Calculated properties

## InGa4S7 (Pmn21)
r2SCAN+rVV10 shifted to the HSE06 gap results
static index of refraction (electronic only): 2.45
high-frequency dielectric constant ε∞: 5.99
n at 589 nm: 2.59
optical anisotropy Δn in the long-wavelength limit: 0.045
589 nm birefringence: 0.085
E_onset (direct absorption, α = 1/μm): 1.35 eV

## NaAlOSe (Pmc2_1)
r2SCAN shifted to the HSE06 gap results
static index of refraction (electronic only): 1.87
high-frequency dielectric constant ε∞: 3.50
n at 589 nm: 1.92
optical anisotropy Δn in the long-wavelength limit: 0.184
589 nm birefringence: 0.212
Abbe value: 24

## BaLaCuO2(BO3) (P4bm)
r2SCAN shifted to the HSE06 gap results
static index of refraction (electronic only): 2.04
high-frequency dielectric constant ε∞: 4.15
n at 589 nm: 2.13
optical anisotropy Δn in the long-wavelength limit: 0.254
589 nm birefringence: 0.353
Abbe value: 13

## MgGeO3 (magnesium metagermanate) (Pmma)
r2SCAN shifted to the HSE06 gap results
static index of refraction (electronic only): 1.73
high-frequency dielectric constant ε∞: 3.00
n at 589 nm: 1.76
optical anisotropy Δn in the long-wavelength limit: 0.011
589 nm birefringence: 0.011
Abbe value: 45
experiment: MgGeO3 (phase not stated): refractive index 1.741 (at 589 nm, least principal value)

## CmSiS3 (P2_1/c)
r2SCAN shifted to the HSE06 gap results
static index of refraction (electronic only): 2.46
high-frequency dielectric constant ε∞: 6.07
n at 589 nm: 2.57
optical anisotropy Δn in the long-wavelength limit: 0.016
589 nm birefringence: 0.018
Abbe value: 17

## Rb4H2ClF (P2/m)
r2SCAN+rVV10 shifted to the HSE06 gap results
static index of refraction (electronic only): 1.56
high-frequency dielectric constant ε∞: 2.43
n at 589 nm: 1.59
optical anisotropy Δn in the long-wavelength limit: 0.007
589 nm birefringence: 0.009
Abbe value: 28

## C6H14N2O2Si (P-1)
r2SCAN+rVV10 shifted to the HSE06 gap results
static index of refraction (electronic only): 1.59
high-frequency dielectric constant ε∞: 2.52
n at 589 nm: 1.61
optical anisotropy Δn in the long-wavelength limit: 0.165
589 nm birefringence: 0.179
Abbe value: 46

## CaTi2WO8 (C2/m)
r2SCAN shifted to the HSE06 gap results
static index of refraction (electronic only): 2.26
high-frequency dielectric constant ε∞: 5.10
n at 589 nm: 2.36
optical anisotropy Δn in the long-wavelength limit: 0.110
589 nm birefringence: 0.118
Abbe value: 17

## Sn(CH3)2(SCN)2 (Pmmn)
r2SCAN+rVV10 shifted to the HSE06 gap results
static index of refraction (electronic only): 1.85
high-frequency dielectric constant ε∞: 3.43
n at 589 nm: 1.90
optical anisotropy Δn in the long-wavelength limit: 0.381
589 nm birefringence: 0.428
Abbe value: 25

## Cs2CaMgSb2 (P-4m2)
r2SCAN+rVV10 shifted to the HSE06 gap results
static index of refraction (electronic only): 2.59
high-frequency dielectric constant ε∞: 6.72
n at 589 nm: 3.08
optical anisotropy Δn in the long-wavelength limit: 0.041
589 nm birefringence: 0.084
E_onset (direct absorption, α = 1/μm): 2.08 eV

## KAtF2 (R-3m)
r2SCAN shifted to the HSE06 gap+SOC results
static index of refraction (electronic only): 1.66
high-frequency dielectric constant ε∞: 2.75
n at 589 nm: 1.72
optical anisotropy Δn in the long-wavelength limit: 0.106
589 nm birefringence: 0.073
E_onset (direct absorption, α = 1/μm): 2.41 eV

## SrPdPtO6 (P312)
r2SCAN shifted to the HSE06 gap results
static index of refraction (electronic only): 3.28
high-frequency dielectric constant ε∞: 10.7
optical anisotropy Δn in the long-wavelength limit: 0.890
589 nm birefringence: 1.526
E_onset (direct absorption, α = 1/μm): 1.09 eV

## Rb2CuAsO4 (P2_1/m)
r2SCAN shifted to the HSE06 gap results
static index of refraction (electronic only): 1.69
high-frequency dielectric constant ε∞: 2.87
n at 589 nm: 1.72
optical anisotropy Δn in the long-wavelength limit: 0.063
589 nm birefringence: 0.082
Abbe value: 31

## Gd2Zn(SO4)2(TeO3)2 (P-1)
r2SCAN shifted to the HSE06 gap results
static index of refraction (electronic only): 1.80
high-frequency dielectric constant ε∞: 3.25
n at 589 nm: 1.83
optical anisotropy Δn in the long-wavelength limit: 0.077
589 nm birefringence: 0.084
Abbe value: 49

## Cs3Pb2(CO3)3I (C2/m)
r2SCAN shifted to the HSE06 gap+SOC results
static index of refraction (electronic only): 1.78
high-frequency dielectric constant ε∞: 3.17
n at 589 nm: 1.83
optical anisotropy Δn in the long-wavelength limit: 0.087
589 nm birefringence: 0.119
Abbe value: 22

## RbRe3Br10 (C2/m)
r2SCAN+rVV10 shifted to the HSE06 gap results
static index of refraction (electronic only): 2.53
high-frequency dielectric constant ε∞: 6.39
n at 589 nm: 2.71
optical anisotropy Δn in the long-wavelength limit: 0.107
589 nm birefringence: 0.430
E_onset (direct absorption, α = 1/μm): 1.54 eV

## CsCrGe2Cl8 (P-3)
r2SCAN+U+rVV10 shifted to the HSE06 gap results
static index of refraction (electronic only): 1.97
high-frequency dielectric constant ε∞: 3.87
n at 589 nm: 2.04
optical anisotropy Δn in the long-wavelength limit: 0.046
589 nm birefringence: 0.066
Abbe value: 19

## Al2Se3 (dialuminum triselenide) (P3m1)
r2SCAN+rVV10 shifted to the HSE06 gap results
static index of refraction (electronic only): 2.52
high-frequency dielectric constant ε∞: 6.37
n at 589 nm: 2.67
optical anisotropy Δn in the long-wavelength limit: 0.071
589 nm birefringence: 0.105
E_onset (direct absorption, α = 1/μm): 3.04 eV

## Ca4Te3Se (Cmmm)
r2SCAN+rVV10 shifted to the HSE06 gap results
static index of refraction (electronic only): 2.40
high-frequency dielectric constant ε∞: 5.75
n at 589 nm: 2.57
optical anisotropy Δn in the long-wavelength limit: 0.002
589 nm birefringence: 0.004
E_onset (direct absorption, α = 1/μm): 3.29 eV

## RbBiS2 (R3m)
r2SCAN shifted to the HSE06 gap+SOC results
static index of refraction (electronic only): 2.83
high-frequency dielectric constant ε∞: 8.03
n at 589 nm: 3.52
optical anisotropy Δn in the long-wavelength limit: 0.272
589 nm birefringence: 0.662
E_onset (direct absorption, α = 1/μm): 1.93 eV

## LiAgHgI4 (I-4)
r2SCAN shifted to the HSE06 gap+SOC results
static index of refraction (electronic only): 2.16
high-frequency dielectric constant ε∞: 4.67
n at 589 nm: 2.34
optical anisotropy Δn in the long-wavelength limit: 0.010
589 nm birefringence: 0.020
E_onset (direct absorption, α = 1/μm): 2.41 eV

## Cs3La2CeS6 (C2/m)
r2SCAN+rVV10 shifted to the HSE06 gap results
static index of refraction (electronic only): 1.99
high-frequency dielectric constant ε∞: 3.97
n at 589 nm: 2.04
optical anisotropy Δn in the long-wavelength limit: 0.064
589 nm birefringence: 0.073
Abbe value: 27

## K3Y3USe8 (R-3m)
r2SCAN+rVV10 shifted to the HSE06 gap results
static index of refraction (electronic only): 2.15
high-frequency dielectric constant ε∞: 4.63
n at 589 nm: 2.25
optical anisotropy Δn in the long-wavelength limit: 0.152
589 nm birefringence: 0.200
E_onset (direct absorption, α = 1/μm): 2.65 eV

## CaMgAsI (R-3m)
r2SCAN+rVV10 shifted to the HSE06 gap results
static index of refraction (electronic only): 2.37
high-frequency dielectric constant ε∞: 5.61
n at 589 nm: 2.54
optical anisotropy Δn in the long-wavelength limit: 0.014
589 nm birefringence: 0.033
E_onset (direct absorption, α = 1/μm): 3.44 eV